When LaMgO6SrTa (space group C2/m, No. 12) is calculated with DFT (r2SCAN), the cell volume is 507.2 Å³, the number of atoms in the cell is 40 and the volume per atom is 12.68 Å³. When TiW2 (space group Fmmm, No. 69) is calculated with DFT (PBE), the unit cell volume is 195.3 Å³ and the number of formula units Z is 4.